Formula	Symmetry	System	Functional	Result	lab value
Ru₂ZnCa₂	C2/m, #12	-	PBEsol+DMFT	electronic specific-heat coefficient γ 5.740 mJ/(mol K²)	-
ordered CdSiAs₁.₅P₀.₅	C2, #5	-	r2SCAN	entropy of lattice vibrations at 50 K 17.2 J/(mol K); entropy of lattice vibrations at 100 K 45.2 J/(mol K); entropy of lattice vibrations at 200 K 92.0 J/(mol K); entropy of lattice vibrations at 298 K 125.6 J/(mol K); entropy of lattice vibrations at 600 K 191.6 J/(mol K); entropy of lattice vibrations at 1000 K 241.6 J/(mol K)	-
LaCeCu2Ge2	P-3m1	-	r2SCAN	ΔE_hull 0.0 meV atom⁻¹; E_coh 4.63 eV per atom; D(EF) 0.23 per eV per atom; band value of the electronic specific heat coefficient 3.30 mJ/(mol K²); mass density 7.07 g cm⁻³	-
Ti2Co2Sn	Cmmm	-	r2SCAN	ΔE_hull 128 meV atom⁻¹; E_coh 4.68 eV per atom; D(EF) 0.60 per eV per atom; band value of the electronic specific heat coefficient 7.05 mJ/(mol K²); mass density 7.12 g cm⁻³; ΔEf with SOC -0.267 eV per atom	-
ordered Ta₀.₅Nb₀.₅Fe₃	P4/mmm, #123	-	PBEsol+DMFT	electronic specific-heat coefficient γ 39.020 mJ/(mol K²)	-
alpha-Be₁₇Ti₂	-	-	r2SCAN	ΔE_hull 0.0 meV atom⁻¹; E_coh 4.10 eV per atom; D(EF) 0.19 per eV per atom; band value of the electronic specific heat coefficient 8.6 mJ/(mol K²); mass density 2.48 g cm⁻³	density 2.46 g/cm³ (rhombohedral, X-ray density)
AlKTe₂	I4/mcm, #140	-	first-order quasi-harmonic phonons in HSE06 (with r2SCAN's k-mesh correction)	HSE06 bulk modulus (Reuss average) at 300 K 15.9 GPa; mean linear thermal expansivity αV/3 at 300 K from HSE06 30.2 10⁻⁶/K; thermodynamic Grüneisen parameter at 300 K calculated with the HSE06 hybrid functional 1.36; specific heat at constant pressure at 300 K calculated with HSE06 98.4 J/(mol K); HSE06 thermal pressure coefficient at 300 K 1.62 MPa/K; V(300 K) from first-order QHA with HSE06 33.80 Å^3/atom	-
Rh₂Mg₃Ca₂	C2/m, #12	-	r2SCAN	ΔE_hull 9 meV atom⁻¹; E_coh 3.27 eV per atom; D(EF) 0.48 per eV per atom; band value of the electronic specific heat coefficient 7.91 mJ/(mol K²); mass density 3.91 g cm⁻³	-
MoTaB₂	C2, #5	-	PBEsol+DMFT	electronic specific-heat coefficient γ 3.988 mJ/(mol K²)	-
InFe₂Ti₃	P4/mmm, #123	-	r2SCAN	ΔE_hull 26 meV atom⁻¹; E_coh 4.51 eV per atom; D(EF) 0.55 per eV per atom; band value of the electronic specific heat coefficient 7.80 mJ/(mol K²); mass density 6.62 g cm⁻³	-
Ni2ZrGe	Cmcm	-	r2SCAN	ΔE_hull 75 meV atom⁻¹; E_coh 5.31 eV per atom; D(EF) 0.62 per eV per atom; band value of the electronic specific heat coefficient 5.80 mJ/(mol K²); mass density 8.20 g cm⁻³	-
V₂CoS₄	C2/m, #12	-	r2SCAN	ΔE_hull 30 meV atom⁻¹; E_coh 4.72 eV per atom; D(EF) 0.06 per eV per atom; band value of the electronic specific heat coefficient 0.98 mJ/(mol K²); mass density 4.24 g cm⁻³	-
MoNb₂Se₄Te₂	P3m1, #156	-	PBEsol+DMFT	electronic specific-heat coefficient γ 17.883 mJ/(mol K²)	-
Ta3W2	I4/mmm	-	r2SCAN	ΔE_hull 5 meV atom⁻¹; E_coh 8.05 eV per atom; D(EF) 0.86 per eV per atom; band value of the electronic specific heat coefficient 10.10 mJ/(mol K²); mass density 17.73 g cm⁻³; ΔEf with SOC -0.082 eV per atom	Ta0.60W0.40 (alloy, A2 (bcc), Im-3m): Sommerfeld coefficient 3.08 mJ/(mol K²) (low-temperature calorimetry)
SnHf₂B	R-3m, #166	-	r2SCAN	ΔE_hull 110 meV atom⁻¹; E_coh 6.14 eV per atom; D(EF) 0.24 per eV per atom; band value of the electronic specific heat coefficient 2.24 mJ/(mol K²); mass density 10.8 g cm⁻³; ΔEf with SOC -0.602 eV per atom	-
Ti4AgAl5	P4/mmm	-	r2SCAN	ΔE_hull 34 meV atom⁻¹; E_coh 4.33 eV per atom; D(EF) 0.67 per eV per atom; band value of the electronic specific heat coefficient 15.9 mJ/(mol K²); mass density 4.48 g cm⁻³	-
AgPd₂Ti₂	-	(100)-oriented film, about 15 Å thick (on the ordered crystal's own axes), with Au for the outermost Pd	PBEsol+DMFT	electronic specific-heat coefficient γ 19.975 mJ/(mol K²)	-
SbSe₂O₆	R3, #146	-	r2SCAN+rVV10	ΔE_hull 127 meV atom⁻¹; E_coh 3.71 eV per atom; D(EF) 0.24 per eV per atom; band value of the electronic specific heat coefficient 4.95 mJ/(mol K²); mass density 4.65 g cm⁻³; ΔEf with SOC -0.892 eV per atom	-
Al₈Fe₄La	I4/mmm, #139	-2.25% biaxial strain in the (001) plane	PBEsol+DMFT	electronic specific-heat coefficient γ 126.50 mJ/(mol K²)	-
RuZr₆N	P-1, #2	-	r2SCAN	ΔE_hull 61 meV atom⁻¹; E_coh 6.29 eV per atom; D(EF) 0.55 per eV per atom; band value of the electronic specific heat coefficient 10.40 mJ/(mol K²); mass density 7.10 g cm⁻³	-
cubic antiperovskite Ca₃SbN	-	-	r2SCAN	molar heat capacity at constant volume at 50 K 31.0 J/(mol K); molar heat capacity at constant volume at 100 K 69.0 J/(mol K); molar heat capacity at constant volume at 200 K 102.0 J/(mol K); molar heat capacity at constant volume at 298 K 113.0 J/(mol K); molar heat capacity at constant volume at 600 K 121.5 J/(mol K); molar heat capacity at constant volume at 1000 K 123.5 J/(mol K)	-
Au2Zn8Sn	C2/m	-	r2SCAN	ΔE_hull 136 meV atom⁻¹; E_coh 1.98 eV per atom; D(EF) 0.33 per eV per atom; band value of the electronic specific heat coefficient 8.6 mJ/(mol K²); mass density 9.17 g cm⁻³; ΔEf with SOC 0.000 eV per atom	-
BeCu₁₅B₁₆PSe₃₁	P1, #1	-	a learned potential, harmonic, at constant volume, without any electrons' part, on a structure that the potential relaxed and DFT didn't	harmonic phonon heat capacity at 298 K calculated with a machine-learned potential 1325 J/(mol K)	-
Zr4TaN4	I4/m	-	r2SCAN	ΔE_hull 73 meV atom⁻¹; E_coh 7.21 eV per atom; D(EF) 0.28 per eV per atom; band value of the electronic specific heat coefficient 6.03 mJ/(mol K²); mass density 8.58 g cm⁻³; ΔEf with SOC -1.662 eV per atom	-